Calculated properties

According to r2SCAN+rVV10, Na₃UGe₂Se₆ (No. 12) has a distance between the nearest uranium and selenium atoms of 2.76 angstrom, a distance between the nearest germanium and selenium atoms of 2.81 angstrom and a distance between the nearest sodium and selenium atoms of 2.98 angstrom.

According to r2SCAN+U, Ni3Cr10O18 (P-3) has a mn* parallel to the (001) plane of 9.6 m_e.

According to DFT (PBEsol), a neutral lanthanum antisite on the manganese site (La_Mn) in LaMnSi (No. 129) (24-atom supercell, referenced to the pure elements) has a formation energy E_f of 2.71 eV.

At the DFT (PBEsol) level, AlBN₂ (No. 26) (2 GPa) shows a volume per atom of 8.0 Å^3/atom.

At the r2SCAN meta-GGA level, the (112̄0) CoNiCu₃ surface (No. 160) (6.2 Å slab) shows a vacuum work function of 4.43 eV.

At the r2SCAN meta-GGA level, SrAg₁₀In₂ (No. 69) shows a Sr 4d contribution to N(EF) in states per eV per Sr atom of 0.41, an Ag 4d contribution to N(EF) in states per eV per Ag atom of 0.038, an In 5s contribution to N(EF) in states per eV per In atom of 0.093 and an In 5p contribution to N(EF) in states per eV per In atom of 0.43.

At the r2SCAN+U level, a neutral O vacancy in LaCrTeO6 (P-31c) (O-rich) shows a change in total magnetic moment of 0.0 Bohr magnetons.

According to r2SCAN meta-GGA, Mg₂Pd₃Sn₃ (No. 193) has a computed band-gap energy of 0.00 eV.